compound & space group & theory & result & measured \\
\hline
CsRu(PO4)2 & R-3 & r2SCAN & energy above the hull (EAH) 0.0 meV atom⁻¹; cohesive energy of the solid 5.04 eV per atom; ρ 3.79 g cm⁻³ & - \\
triclinic Mg$_3$V$_4$(PO$_4$)$_6$ & #2 & r²SCAN+U & energy above the hull (EAH) 0.0 meV atom⁻¹; ρ 3.45 g cm⁻³ & - \\
cubic TaMnRuSn & #216 & r2SCAN & energy above the hull (EAH) 93 meV atom⁻¹; cohesive energy of the solid 5.36 eV per atom; ρ 12.48 g cm⁻³; formation enthalpy with spin-orbit coupling -0.172 eV per atom & - \\
CsSbF6 & R-3 & r2SCAN & energy above the hull (EAH) 0.0 meV atom⁻¹; cohesive energy of the solid 3.86 eV per atom; ρ 4.24 g cm⁻³; formation enthalpy with spin-orbit coupling -2.796 eV per atom & - \\
orthorhombic Cs$_3$InI$_4$ & #65 & r²SCAN+rVV10 & energy above the hull (EAH) 66 meV atom⁻¹; cohesive energy of the solid 2.77 eV per atom; ρ 4.04 g cm⁻³; formation enthalpy with spin-orbit coupling -1.403 eV per atom & - \\
K3TlIn2Br6 & C2/m & r²SCAN+rVV10 & energy above the hull (EAH) 37 meV atom⁻¹; cohesive energy of the solid 2.97 eV per atom; ρ 4.03 g cm⁻³; formation enthalpy with spin-orbit coupling -1.340 eV per atom & - \\
tetragonal CeCd(PO$_4$)$_2$ & #119 & r2SCAN & energy above the hull (EAH) 0.0 meV atom⁻¹; cohesive energy of the solid 5.53 eV per atom; ρ 5.00 g cm⁻³ & - \\
monoclinic C$_{11}$H$_8$N$_2$S & #4 & r²SCAN+rVV10 & energy above the hull (EAH) 269 meV atom⁻¹; cohesive energy of the solid 5.20 eV per atom; ρ 1.49 g cm⁻³ & - \\
rhombohedral BaHTe & #160 & r²SCAN+rVV10 & energy above the hull (EAH) 29 meV atom⁻¹; cohesive energy of the solid 3.74 eV per atom; ρ 5.03 g cm⁻³; formation enthalpy with spin-orbit coupling -1.377 eV per atom & - \\
triclinic C$_{16}$H$_{17}$BrClNO$_2$ & #2 & r²SCAN+rVV10 & energy above the hull (EAH) 220 meV atom⁻¹; cohesive energy of the solid 4.80 eV per atom; ρ 1.62 g cm⁻³ & - \\
monoclinic NaSbAt$_4$ & #12 & r²SCAN+rVV10 & energy above the hull (EAH) 25 meV atom⁻¹; ρ 6.62 g cm⁻³; formation enthalpy with spin-orbit coupling -0.459 eV per atom & - \\
Zn4K3RbBr12 & R32 & r²SCAN+rVV10 & energy above the hull (EAH) 126 meV atom⁻¹; cohesive energy of the solid 2.71 eV per atom; ρ 2.92 g cm⁻³ & - \\
orthorhombic SrCaZnSb$_2$ & #36 & r²SCAN+rVV10 & energy above the hull (EAH) 0.0 meV atom⁻¹; cohesive energy of the solid 3.30 eV per atom; ρ 4.96 g cm⁻³; formation enthalpy with spin-orbit coupling -1.009 eV per atom & - \\
Na2PHS4 & Pmn21 & r²SCAN+rVV10 & energy above the hull (EAH) 62 meV atom⁻¹; cohesive energy of the solid 3.29 eV per atom; ρ 1.88 g cm⁻³ & - \\
CsPtCuH6 & P312 & r2SCAN & energy above the hull (EAH) 58 meV atom⁻¹; cohesive energy of the solid 2.90 eV per atom; ρ 5.37 g cm⁻³; formation enthalpy with spin-orbit coupling -0.209 eV per atom & - \\
monoclinic C$_3$H$_5$N$_5$ & #14 & r²SCAN+rVV10 & energy above the hull (EAH) 299 meV atom⁻¹; cohesive energy of the solid 4.45 eV per atom; ρ 1.65 g cm⁻³ & - \\
triclinic C$_{10}$H$_9$BrN$_4$OS & #2 & r²SCAN+rVV10 & energy above the hull (EAH) 306 meV atom⁻¹; cohesive energy of the solid 4.83 eV per atom; ρ 1.83 g cm⁻³ & - \\
triclinic C$_{12}$H$_8$N$_6$O$_2$S$_2$ & #2 & r²SCAN+rVV10 & energy above the hull (EAH) 340 meV atom⁻¹; cohesive energy of the solid 5.03 eV per atom; ρ 1.78 g cm⁻³ & - \\
PbTe & P63/mmc & r²SCAN+rVV10 & energy above the hull (EAH) 171 meV atom⁻¹; cohesive energy of the solid 3.12 eV per atom; ρ 6.58 g cm⁻³; formation enthalpy with spin-orbit coupling -0.238 eV per atom & PbTe (B1, Fm-3m): formation enthalpy -73.2 kJ/mol (298 K); PbTe (Fm-3m): cohesive energy 465 kJ/mol (heats of formation), density 8.16 g/cm³ (given as specific gravity) \\
triclinic Mn$_3$OF$_5$ & #2 & r²SCAN+U & energy above the hull (EAH) 42 meV atom⁻¹; ρ 4.17 g cm⁻³ & - \\
trigonal YCrNpO$_6$ & #163 & r2SCAN & energy above the hull (EAH) 27 meV atom⁻¹; cohesive energy of the solid 6.35 eV per atom; ρ 6.72 g cm⁻³; formation enthalpy with spin-orbit coupling -3.159 eV per atom & - \\
orthorhombic C$_{12}$H$_{14}$CuN$_4$O$_4$ & #43 & r²SCAN+rVV10 & energy above the hull (EAH) 192 meV atom⁻¹; cohesive energy of the solid 4.86 eV per atom; ρ 1.73 g cm⁻³ & - \\
triclinic C$_{18}$H$_{18}$N$_2$O$_8$ & #2 & r²SCAN+rVV10 & energy above the hull (EAH) 178 meV atom⁻¹; cohesive energy of the solid 5.05 eV per atom; ρ 1.61 g cm⁻³ & - \\
triclinic HgNpCl$_5$ & #2 & r²SCAN+rVV10 & energy above the hull (EAH) 72 meV atom⁻¹; cohesive energy of the solid 3.48 eV per atom; ρ 4.90 g cm⁻³; formation enthalpy with spin-orbit coupling -1.729 eV per atom & - \\